Calculated properties

PBEsol+DMFT run on VZrS3Te (space group P3m1) finished: γ_el = 42.150 mJ/(mol K²)
r²SCAN+rVV10 run on SnCs2As (space group Pbcm) finished: formation energy relative to the convex hull = 0.0 meV atom⁻¹, atomisation energy per atom = 2.60 eV/atom, electronic density of states at the Fermi level N(E_F) = 0.11 per eV per atom, band-structure Sommerfeld coefficient γ_band = 1.08 mJ/(mol K²), theoretical density = 5.04 g/cm³, E_form (SOC) = -0.575 eV/atom
DFT-r2SCAN run on LaPdAgSn2 (space group P4/nmm) finished: formation energy relative to the convex hull = 0.0 meV atom⁻¹, atomisation energy per atom = 4.18 eV/atom, electronic density of states at the Fermi level N(E_F) = 0.36 per eV per atom, band-structure Sommerfeld coefficient γ_band = 4.30 mJ/(mol K²), theoretical density = 8.33 g/cm³, E_form (SOC) = -0.696 eV/atom
PBEsol+DMFT run on Co7Ta2 (space group C2/m), in the unit cell of Hf2Co7 finished: γ_el = 80.811 mJ/(mol K²)
DFT-r2SCAN run on Cu2CaSi (space group R-3m) finished: formation energy relative to the convex hull = 14 meV atom⁻¹, atomisation energy per atom = 3.96 eV/atom, electronic density of states at the Fermi level N(E_F) = 0.32 per eV per atom, band-structure Sommerfeld coefficient γ_band = 3.04 mJ/(mol K²), theoretical density = 4.54 g/cm³
DFT-r2SCAN run on AlSc (space group Pbam) finished: formation energy relative to the convex hull = 0.0 meV atom⁻¹, atomisation energy per atom = 4.29 eV/atom, electronic density of states at the Fermi level N(E_F) = 0.53 per eV per atom, band-structure Sommerfeld coefficient γ_band = 2.50 mJ/(mol K²), theoretical density = 3.08 g/cm³
PBEsol+DMFT run on NbTaSc2Ge2, thin (001)-oriented layer, approximately 15 Å thick, with Zr on the outermost Sc sites finished: γ_el = 13.350 mJ/(mol K²)
DFT-r2SCAN run on Mg15Sn (space group P-6m2) finished: formation energy relative to the convex hull = 29 meV atom⁻¹, atomisation energy per atom = 1.83 eV/atom, electronic density of states at the Fermi level N(E_F) = 0.40 per eV per atom, band-structure Sommerfeld coefficient γ_band = 15.2 mJ/(mol K²), theoretical density = 2.22 g/cm³, E_form (SOC) = -0.020 eV/atom
PBEsol+DMFT run on La5FeAg2 (space group Pbam) finished: γ_el = 23.248 mJ/(mol K²)
DFT-r2SCAN run on InCuPdTi (space group F-43m) finished: formation energy relative to the convex hull = 13 meV atom⁻¹, atomisation energy per atom = 4.17 eV/atom, electronic density of states at the Fermi level N(E_F) = 0.48 per eV per atom, band-structure Sommerfeld coefficient γ_band = 4.52 mJ/(mol K²), theoretical density = 8.80 g/cm³
PBEsol+DMFT run on CoScBN (space group P4/nmm), (100) surface, 4.9 Å thick film finished: γ_el = 11.924 mJ/(mol K²)
DFT-r2SCAN run on Ni2P (space group P-62m) finished: Cv (T = 50 K) = 15.0 J/(mol K), Cv (T = 100 K) = 37.8 J/(mol K), Cv (T = 200 K) = 59.4 J/(mol K), Cv (T = 298 K) = 66.9 J/(mol K), Cv (T = 600 K) = 72.6 J/(mol K), Cv (T = 1000 K) = 74.1 J/(mol K) [expt.: heat capacity = 64.81 J/(mol K) (298 K)]